Computed values

When LiMg$_4$Pd$_4$GeSb$_3$ [R3m] is calculated with r2SCAN+rVV10, the least plasma energy over polarisations is 4.88 eV, the ratio of the second-greatest to the greatest of the three principal plasma energies is 0.99, the share of sunlight that a flat surface absorbs is 37 %, the transmittance of daylight through a film 10 nm thick is 83 %, the plasmonic quality −ε1/ε2 at 633 nm is 1.36 and the reflectance at 633 nm is 56 %.
When zirconium aluminum carbide (Zr$_6$Al$_5$C$_9$) [P6$_3$/mmc] is calculated with r2SCAN+rVV10, the least plasma energy over polarisations is 0.35 eV, the ratio of the second-greatest to the greatest of the three principal plasma energies is 1, the share of sunlight that a flat surface absorbs is 57 %, the transmittance of daylight through a film 10 nm thick is 54 %, the plasmonic quality −ε1/ε2 at 633 nm is 0.15 and the reflectance at 633 nm is 44 %.
When C$_8$H$_8$Br [C222] is calculated with r2SCAN, the least plasma energy over polarisations is 0.01 eV, the ratio of the second-greatest to the greatest of the three principal plasma energies is 0.67, the share of sunlight that a flat surface absorbs is 38 %, the transmittance of daylight through a film 10 nm thick is 95 %, the plasmonic quality −ε1/ε2 at 633 nm is 6.48 and the reflectance at 633 nm is 64 %.
When Li4Bi2O [I4/mmm] is calculated with r2SCAN, the least plasma energy over polarisations is 0.34 eV, the ratio of the second-greatest to the greatest of the three principal plasma energies is 1, the share of sunlight that a flat surface absorbs is 30 %, the transmittance of daylight through a film 10 nm thick is 76 %, the plasmonic quality −ε1/ε2 at 633 nm is 4.06 and the reflectance at 633 nm is 73 %.